C13H19NO6 in P21 / r2SCAN+rVV10 / nearest-neighbour H–O distance: 0.99 Å / nearest-neighbour C–H distance: 1.08 Å / nearest-neighbour C–O distance: 1.21 Å / nearest-neighbour C–N distance: 1.33 Å
GaRh3O6 (gallium rhodium oxide) in P2/m / r2SCAN / nearest-neighbour Rh–O distance: 1.83 Å / nearest-neighbour Ga–O distance: 2.04 Å
CaAuO2 (calcium gold oxide) in C2/m / r2SCAN / nearest-neighbour Au–O distance: 2.02 Å / nearest-neighbour Ca–O distance: 2.45 Å
Ti2NbNi2 intermetallic in P4/mbm / r2SCAN / nearest-neighbour Ni–Ni distance: 2.52 Å / nearest-neighbour Ti–Ni distance: 2.53 Å / nearest-neighbour Nb–Ni distance: 2.80 Å
Ni3PdPt intermetallic in C2/m / r2SCAN / nearest-neighbour Ni–Ni distance: 2.44 Å / nearest-neighbour Ni–Pt distance: 2.54 Å / nearest-neighbour Ni–Pd distance: 2.59 Å
Ba8AgAu2 intermetallic in C2/m / r2SCAN / nearest-neighbour Ba–Au distance: 3.27 Å / nearest-neighbour Ba–Ag distance: 3.49 Å
Y2Ir4CuGa3 intermetallic in P-4m2 / r2SCAN / nearest-neighbour Ir–Ga distance: 2.42 Å / nearest-neighbour Ir–Cu distance: 2.50 Å / nearest-neighbour Y–Ir distance: 3.12 Å
KBiSnI6 in P312 / r2SCAN+rVV10 / nearest-neighbour Bi–I distance: 3.09 Å / nearest-neighbour Sn–I distance: 3.17 Å / nearest-neighbour K–I distance: 3.45 Å
Sc6GeTe3Se2 in C2/m / r2SCAN / nearest-neighbour Sc–Ge distance: 2.65 Å / nearest-neighbour Sc–Se distance: 2.75 Å / nearest-neighbour Sc–Te distance: 2.96 Å
Am7O12 in R-3 / r2SCAN / nearest-neighbour Am–O distance: 2.22 Å
Y6Au2N (yttrium gold nitride) in P2_1/c / r2SCAN / nearest-neighbour Y–N distance: 2.42 Å / nearest-neighbour Y–Au distance: 2.87 Å
Hf10Ge7 (hafnium germanide) in P-31m / r2SCAN / nearest-neighbour Hf–Ge distance: 2.59 Å / nearest-neighbour Hf–Hf distance: 2.82 Å
Rb2Li2SiO4 in P-1 / r2SCAN / nearest-neighbour Si–O distance: 1.62 Å / nearest-neighbour Li–O distance: 1.86 Å / nearest-neighbour Rb–O distance: 2.76 Å
RbMnAsCl6 in P312 / r2SCAN+U+rVV10 / nearest-neighbour As–Cl distance: 2.50 Å / nearest-neighbour Mn–Cl distance: 2.53 Å / nearest-neighbour Rb–Cl distance: 3.23 Å
Rb3NaRu2O8 (rubidium sodium ruthenium oxide) in P-3m1 / r2SCAN / nearest-neighbour Ru–O distance: 1.74 Å / nearest-neighbour Na–O distance: 2.41 Å / nearest-neighbour Rb–O distance: 2.72 Å
Sc2MgMo intermetallic in Pmmm / r2SCAN / nearest-neighbour Sc–Mo distance: 2.85 Å / nearest-neighbour Sc–Mg distance: 3.23 Å
C2H5F6N2Sb in P2_1/c / r2SCAN+rVV10 / nearest-neighbour N–H distance: 1.02 Å / nearest-neighbour C–H distance: 1.09 Å / nearest-neighbour C–N distance: 1.15 Å / nearest-neighbour Sb–F distance: 1.89 Å
Ba4Ca5 intermetallic in I4/mmm / r2SCAN / nearest-neighbour Ba–Ca distance: 4.03 Å / nearest-neighbour Ca–Ca distance: 4.06 Å
Cu5Cr2O2(PO4)4 in C2 / r2SCAN+U / nearest-neighbour P–O distance: 1.50 Å / nearest-neighbour Cu–O distance: 1.88 Å / nearest-neighbour Cr–O distance: 1.90 Å
NiCrTe3 (nickel chromium telluride) in R-3 / r2SCAN / nearest-neighbour Ni–Te distance: 2.63 Å / nearest-neighbour Cr–Te distance: 2.73 Å
SrCa2TeO6 in R-3 / r2SCAN / nearest-neighbour Te–O distance: 1.93 Å / nearest-neighbour Ca–O distance: 2.32 Å / nearest-neighbour Sr–O distance: 2.46 Å
NbVNi4 intermetallic in C2/m / r2SCAN / nearest-neighbour Ni–Ni distance: 2.47 Å / nearest-neighbour V–Ni distance: 2.53 Å / nearest-neighbour Nb–Ni distance: 2.57 Å
Ba3BiO6 (barium bismuth oxide) in R-3 / r2SCAN / nearest-neighbour Bi–O distance: 2.11 Å / nearest-neighbour Ba–O distance: 2.59 Å
AgAuO2 in P21/c / r2SCAN / nearest-neighbour Au–O distance: 2.01 Å / nearest-neighbour Ag–O distance: 2.15 Å